At the DFT (PBEsol) level, a V$_\text{Ru}^{0}$ center in orthorhombic Ag$_2$RuZn$_5$ in No. 69 (supercell of 32 atoms) shows a N(E) within ~0.4 eV of E$_F$ of 0.347 states/eV per atom. According to r2SCAN+rVV10, rhombohedral La$_8$OP$_3$Se$_4$ in No. 166 has a plasma frequency of 3.03 eV, a √⟨v_F²⟩ of 4.77 ×10⁵ m/s, a ρλ of 27.6 ×10⁻¹⁶ Ω m², a minimum unscreened plasma frequency of 2.65 eV, an ω$_p$,max of 3.20 eV and a ρλ product along the best axis of 25.3 ×10⁻¹⁶ Ω m². According to DFT (r2SCAN), monoclinic Ga$_2$IrLa$_2$ in No. 12 has a PDOS(E$_F$) of lanthanum 5d orbitals per eV per atom of La of 0.83, a PDOS(E$_F$) of lanthanum 4f orbitals per eV per atom of La of 0.11, a PDOS(E$_F$) of iridium 5d orbitals per eV per atom of Ir of 0.42, a PDOS(E$_F$) of gallium 4s orbitals per eV per atom of Ga of 0.038 and a PDOS(E$_F$) of gallium 4p orbitals per eV per atom of Ga of 0.65. According to r2SCAN+rVV10 with HSE06 band edges, Fd-3m Si(100) on F-43m InAs(100) has a band offset CBM(Si) − CBM(InAs) of 0.818 eV. At the DFT (r2SCAN) level, hexagonal yttrium oxysulphide in No. 164 (at a temperature of 300 K) shows a third-order force as a percentage of the second-order force for classical thermal displacements of 14, a Γ$_{4ph}$ as a percentage of Γ$_{total}$ for heat-carrying phonons of 4 and a percentage of κ$_{lat}$ carried by phonon coherences of 1. According to DFT (r2SCAN), the (010) orthorhombic CdMg$_2$Se$_3$ surface in No. 36 has a surface energy of 0.44 J m-2. According to DFT (r2SCAN), Ca2Au3GaAl4 in P-4m2 has a formation enthalpy of -0.63 eV/atom. According to r2SCAN shifted to the HSE06 gap, TeO3 in Pnma has a long-wavelength refractive index of 2.06, a high-frequency dielectric constant ε$_∞$ of 4.22, a refractive index at 589 nm of 2.13, a long-wavelength birefringence of 0.016, a 589 nm birefringence of 0.025 and an Abbe coefficient of 18. At the r2SCAN+rVV10 level, rhombohedral B$_{13}$C$_2$(01-15) grown on tetragonal CrO$_2$(100) shows an ideal work of separation of 4.28 J m-2, a shortest interfacial contact distance of 1.43 Å and a contact potential of -0.960 eV. At the r2SCAN+rVV10 level, a-Na$_{25}$O$_{50}$B$_{25}$ (remark: a learned potential made the glass) shows a longitudinal sound speed c$_L$ of 4.76 km s⁻¹ and a transverse sound speed c$_T$ of 2.40 km s⁻¹. According to r2SCAN with HSE06 band edges, a Zr$_\text{i}$ center in rhombohedral BZO in No. 167 (under the most favorable growth conditions for the defect) has a formation energy at the VBM for charge state +4 of -8.60 eV, a formation energy at the VBM for charge state +3 of -5.04 eV, a formation energy at the VBM for charge state 0 of 7.05 eV and a formation energy at the VBM for charge state -1 of 11.29 eV. At the AM05+SOC level, tetragonal AsGaRh$_5$ in No. 123 (with the lattice vectors of Pt$_5$GaAs) shows a computed bandgap of 0.00 eV.